DFT results

Task: estimate the PBEsol0 result for GaIn$_{2}$BSb$_{4}$ (I$\bar{4}$2m, #121).
Answer: volume per atom 27.6 Å^3/atom

Q: What does r2SCAN give for the (Ga$_\text{Mg}$–Ga$_\text{Mg}$) defect complex in rock salt MgO?
A: The metastable (2+/+) CTL above the VBM is 4.67 eV, the metastable (+/0) CTL above the VBM is 4.28 eV, the metastable (0/−) CTL above the VBM is 5.31 eV and the metastable (−/2−) CTL above the VBM is 5.06 eV.

Task: estimate the r²SCAN+U result for KMn(CO3)F (P-6c2).
Answer: spacing between the uppermost valence band and the next one of like spin 0.00 eV

Task: estimate the r2SCAN result for Ru$_{3}$ThSi$_{2}$ (P6/mmm, #191).
Answer: DOS at E$_{F}$ 0.52 per eV per atom

Q: What does r2SCAN give for ZrHf$_{3}$Si$_{2}$ (Fmm2, #42)?
A: The L* value is 75, the colour parameter a* is 1, the b* is 2 and the metric chroma C*$_{ab}$ is 2.

Task: estimate the HSE06 + spin-orbit coupling result for the InAs$_{1-x}$P$_{x}$ (x = 0.5625)/In$_{x}$Ga$_{1-x}$As (x = 0.625) interface on AlP$_{0.3125}$Sb$_{0.6875}$(001).
Answer: conduction band offset (In$_{0.625}$Ga$_{0.375}$As relative to InAs$_{0.4375}$P$_{0.5625}$) -0.189 eV, valence band offset (InAs$_{0.4375}$P$_{0.5625}$ relative to In$_{0.625}$Ga$_{0.375}$As) -0.211 eV, calculated band gap of InAs$_{0.4375}$P$_{0.5625}$ 0.885 eV and calculated band gap of In$_{0.625}$Ga$_{0.375}$As 0.485 eV

Q: What does r2SCAN give for Rh$_{5}$Mo$_{3}$ (Amm2, #38)?
A: The Mo 4d PDOS per atom integrated over occupied states is 5.1, the centroid of the occupied Mo 4d PDOS (E$_{F}$ = 0) is -2.84 eV, the Rh 4d PDOS per atom integrated over occupied states is 8.1 and the centroid of the occupied Rh 4d PDOS (E$_{F}$ = 0) is -3.30 eV.

Q: What does r2SCAN give for MgHfCoPt (F-43m)?
A: The average Bader charge of Mg is 1.60 e, the average Bader charge of Hf is 1.65 e, the average Bader charge of Co is -0.79 e and the average Bader charge of Pt is -2.45 e.

Task: estimate the r2SCAN result for In$_{3}$RhMg (Cmcm, #63).
Answer: free-carrier plasma energy without interband screening 5.47 eV, minimum unscreened plasma energy over polarizations 4.90 eV, lowest bulk plasmon energy 12.51 eV, plasmonic quality factor −ε$_{1}$/ε$_{2}$ at 633 nm 0.56, solar-weighted absorptance of an optically thick sample 30 % and T$_{vis}$ of a 10 nm film 21 %

Task: estimate the r2SCAN result for a neutral v$_\text{C}$ center in Zr$_{3}$SiC (Cmcm, #63) (C-rich growth conditions).
Answer: formation energy 2.44 eV

Q: What does r²SCAN+U shifted to the HSE06 gap give for Na2NiCrF7 (Imma)?
A: The n(0) is 1.47, the high-frequency dielectric constant ε$_{∞}$ is 2.16, the RI at 589 nm is 1.48, the optical anisotropy Δn in the long-wavelength limit is 0.012, the double refraction for 589 nm light is 0.013 and the Abbe's number is 62.

Q: What does r2SCAN give for La$_{2}$GeSe (I4$_{1}$/amd, #141) (elements: metals)?
A: The minimum anti-site pair energy is 8.19 eV.

Task: estimate the r²SCAN+rVV10 result for Cs2CuCl3 (C2/c).
Answer: energy above the convex hull 17 meV atom⁻¹, cohesive energy (E$_{coh}$) 3.38 eV per atom and mass density 3.81 g/cc

Task: estimate the r2SCAN result for a (001)-oriented surface of BiSnCoLa$_{4}$ (Cmcm, #63) (terminated by a half layer of La over La$_{2}$CoSnBi).
Answer: tensile surface stress τ averaged over in-plane directions 0.7 N/m

Task: estimate the rVV10 result for cryolite (AlNa$_{3}$F$_{6}$).
Answer: calculated E$_{g}$ (direct) 6.66 eV

Q: What does r²SCAN+rVV10 give for VNiSe$_{3}$ (Ama2, #40)?
A: The DOS at E$_{F}$ is 0.61 per eV per atom.

Q: What does r²SCAN+U give for TaCrYO$_{6}$ (P$\bar{3}$1c, #163)?
A: The heat of formation is -3.05 eV per atom.

Q: What does r2SCAN give for Ag$_{5}$Ru$_{2}$La$_{4}$ (P2/m, #10)?
A: The La 5d PDOS per atom integrated over occupied states is 2.2, the centroid of the occupied La 5d PDOS (E$_{F}$ = 0) is -2.12 eV, the La 4f PDOS per atom integrated over occupied states is 0.2, the centroid of the occupied La 4f PDOS (E$_{F}$ = 0) is -1.76 eV, the Ru 4d PDOS per atom integrated over occupied states is 7.4 and the centroid of the occupied Ru 4d PDOS (E$_{F}$ = 0) is -1.99 eV.

Task: estimate the r²SCAN+rVV10 and r²SCAN result for CsYSeO$_{3}$Cl$_{2}$ (P2$_{1}$/c, #14).
Answer: averaged LO-phonon energy E$_{LO}$ 31 meV

Task: estimate the r2SCAN result for PtZnSi (F-43m).
Answer: heat of formation -0.47 eV per atom

Q: What does r2SCAN give for HfSc$_{2}$CaS$_{6}$ (R3, #146) (remark: without LO-TO splitting)?
A: The highest phonon wavenumber at q = 0 (without LO–TO splitting) is 355 cm^-1.

Q: What does r2SCAN give for Ru$_{2}$KO$_{8}$ (C2/m, #12)?
A: The mean Bader atomic volume of potassium is 20.0 Å³, the mean Bader atomic volume of ruthenium is 11.3 Å³ and the mean Bader atomic volume of oxygen is 17.5 Å³.

Q: What does r2SCAN give for Y2MnAl3 (R-3m)?
A: The bulk modulus B$_{0}$ is 79 GPa.

Q: What does r²SCAN+rVV10 give for Rb$_{2}$TeCl$_{6}$(110) (Fm$\bar{3}$m) with a SrF$_{2}$(110) (Fm$\bar{3}$m) overlayer, lattice match 2?
A: The separation work is 0.208 J/m2, the shortest nearest-neighbor distance across the interface is 2.72 Å and the dipole-induced potential shift at the interface is -0.868 eV.